Calculated properties

r2SCAN run on Pr2Zn6Ge3 (space group P-62m) finished: bare intraband plasma frequency ħω_p = 1.79 eV, lowest bare plasma energy over all polarisations = 1.62 eV, lowest-energy plasmon = 14.25 eV, solar-weighted absorptance of an optically thick sample = 42 %, daylight transmittance of a 10 nm film = 10 %, hyperbolic window width = 0.00 eV
r2SCAN run on orthorhombic BaLaPd10 (space group No. 47) finished: bare intraband plasma frequency ħω_p = 3.86 eV, lowest bare plasma energy over all polarisations = 2.98 eV, lowest-energy plasmon = 7.58 eV, plasmonic quality factor −ε1/ε2 at 633 nm = 0.17, solar-weighted absorptance of an optically thick sample = 40 %, daylight transmittance of a 10 nm film = 24 %
r2SCAN+rVV10 run on Ba6NiPt2 (space group C2/m) finished: bare intraband plasma frequency ħω_p = 2.53 eV, lowest-energy plasmon = 6.64 eV, plasmonic quality factor −ε1/ε2 at 633 nm = 0.16, solar-weighted absorptance of an optically thick sample = 53 %, daylight transmittance of a 10 nm film = 46 %, hyperbolic window width = 0.00 eV
r2SCAN run on tetragonal Th3AlC3 (space group No. 123) finished: bare intraband plasma frequency ħω_p = 3.17 eV, lowest bare plasma energy over all polarisations = 2.95 eV, lowest-energy plasmon = 15.01 eV, solar-weighted absorptance of an optically thick sample = 53 %, daylight transmittance of a 10 nm film = 32 %, hyperbolic window width = 0.00 eV
r2SCAN run on rhombohedral La3ScNi8 (space group No. 160) finished: bare intraband plasma frequency ħω_p = 2.71 eV, lowest bare plasma energy over all polarisations = 2.46 eV, lowest-energy plasmon = 11.19 eV, plasmonic quality factor −ε1/ε2 at 633 nm = 0.03, solar-weighted absorptance of an optically thick sample = 39 %, daylight transmittance of a 10 nm film = 18 %
r2SCAN run on cubic Ba4MgSb3O12 (space group No. 229) finished: bare intraband plasma frequency ħω_p = 2.47 eV, lowest-energy plasmon = 1.24 eV, interband threshold energy Eib = 4.03 eV, width of the transparent region above the plasmon frequency = 2.79 eV, solar-weighted absorptance of an optically thick sample = 79 %, daylight transmittance of a 10 nm film = 97 %
r2SCAN run on hexagonal Cu3SeS (space group No. 186) finished: bare intraband plasma frequency ħω_p = 3.38 eV, lowest bare plasma energy over all polarisations = 3.10 eV, lowest-energy plasmon = 1.71 eV, width of the transparent region above the plasmon frequency = 0.29 eV, solar-weighted absorptance of an optically thick sample = 58 %, daylight transmittance of a 10 nm film = 73 %
r2SCAN run on tetragonal Nb5W4Rh (space group No. 123) finished: bare intraband plasma frequency ħω_p = 5.02 eV, lowest bare plasma energy over all polarisations = 4.34 eV, lowest-energy plasmon = 14.28 eV, plasmonic quality factor −ε1/ε2 at 633 nm = 0.37, solar-weighted absorptance of an optically thick sample = 33 %, daylight transmittance of a 10 nm film = 19 %
r2SCAN+rVV10 run on tetragonal Zr2SiAsTe2 (space group No. 115) finished: bare intraband plasma frequency ħω_p = 3.84 eV, lowest bare plasma energy over all polarisations = 1.18 eV, lowest-energy plasmon = 17.79 eV, solar-weighted absorptance of an optically thick sample = 57 %, daylight transmittance of a 10 nm film = 30 %, hyperbolic window width = 0.65 eV
r2SCAN+rVV10 run on NaCl-type PuAs finished: bare intraband plasma frequency ħω_p = 1.70 eV, lowest-energy plasmon = 12.22 eV, solar-weighted absorptance of an optically thick sample = 62 %, daylight transmittance of a 10 nm film = 40 %, average imaginary part of the interband relative permittivity (800–2500 nm) = 16
r2SCAN run on tetragonal SrMg2Ge2 (space group No. 139) finished: bare intraband plasma frequency ħω_p = 2.80 eV, lowest-energy plasmon = 12.97 eV, solar-weighted absorptance of an optically thick sample = 54 %, daylight transmittance of a 10 nm film = 25 %, hyperbolic window width = 0.00 eV, average imaginary part of the interband relative permittivity (800–2500 nm) = 9.3
r2SCAN run on tetragonal Ti2Ir9Zn (space group No. 123) finished: bare intraband plasma frequency ħω_p = 5.20 eV, lowest bare plasma energy over all polarisations = 4.54 eV, solar-weighted absorptance of an optically thick sample = 33 %, daylight transmittance of a 10 nm film = 10 %, hyperbolic window width = 0.00 eV, average imaginary part of the interband relative permittivity (800–2500 nm) = 54